Calculations on hexagonal Zn2C (space group No. 194) with PBEsol+D3(BJ) yield a unit cell volume (Z = 2) of 79.62 Å³.

With r2SCAN, we obtain for orthorhombic Li2TlBO3 (space group No. 59) a unit cell volume of 154.0 Å³ and a number of atoms in the cell of 14.

With PET-OMAD-S+D3(BJ) (machine-learned potential), we obtain for monoclinic Sc2Bi2Sb2Te9 (space group No. 8) a unit cell volume of 886.5 Å³ and a number of formula units Z of 2.

With PBEsol, we obtain for hexagonal MnPdNi (space group No. 187) a unit cell volume of 38.62 Å³ and a number of atoms in the cell of 3.

Calculations on orthorhombic GeTi3C3Sn (space group No. 47) with SevenNet-l3i5 (machine-learned potential) yield a unit cell volume of 102.5 Å³ and a number of atoms in the cell of 8.

Calculations on monoclinic K2C3O5N4 (space group No. 14) with r2SCAN yield a unit cell volume of 743.7 Å³ and a number of formula units Z of 4.

Calculations on tetragonal Ag2AlSnTe4 (space group No. 82) with r²SCAN+rVV10 yield a unit cell volume of 526.2 Å³, a number of atoms in the cell of 16 and a volume per atom of 32.89 Å³.

With BLYP, we obtain for cubic Ba3InO (space group No. 221) a unit cell volume of 178.8 Å³, a number of formula units Z of 1 and a volume per atom of 35.77 Å³.

With r²SCAN+rVV10, we obtain for monoclinic PbSnH2Cl8 (space group No. 12) a unit cell volume of 601.2 Å³ and a number of atoms in the cell of 24.

With PBE+D3(BJ), we obtain for monoclinic AgIn (space group No. 12) a unit cell volume (Z = 2) of 81.96 Å³ and a volume per atom of 20.49 Å³.

With PBEsol, we obtain for tetragonal RhAg5 (space group No. 123) a unit cell volume (Z = 1) of 96.37 Å³.

With PET-OMAD-S (machine-learned potential), we obtain for rhombohedral ordered In0.5Ga1.5O3 (space group No. 146) a unit cell volume (hexagonal axes, 30 atoms) of 312.7 Å³.

With r²SCAN+rVV10, we obtain for trigonal Mn3Cr2Te8 (space group No. 164) a unit cell volume of 339.2 Å³ and a number of formula units Z of 1.

Calculations on orthorhombic Ca6GeN2Se (space group No. 65) with r2SCAN yield a unit cell volume (20 atoms) of 433.8 Å³ and a volume per atom of 21.69 Å³.

Calculations on monoclinic Nb2VO4 (space group No. 12) with r²SCAN+U yield a unit cell volume of 661.4 Å³ and a number of atoms in the cell of 56.

With r²SCAN+rVV10, we obtain for monoclinic Mg2VSe4F (space group No. 6) a unit cell volume of 1302 Å³, a number of formula units Z of 8 and a volume per atom of 20.34 Å³.